Calculated properties

Crystal & Space group & Theory & Result \\
\hline
Sr3YRhO6 & R-3c & DFT (r2SCAN) & basal-plane hole effective mass 5.0 m_e; c-axis hole mass mh,c 6.2 m_e \\
Hf3Sn7O20 & P2/m & DFT (r2SCAN) & K0 212 GPa \\